Simulation summary

| Crystal | Space group | Functional | Calculated least direct gap [eV] | Calculated band gap with spin-orbit coupling [eV] | Calculated least direct gap with spin-orbit coupling [eV] |
|---|---|---|---|---|---|
| SnH6C2OSF2 | P-1 | HSE06 | 5.49 | 5.07 | 5.46 |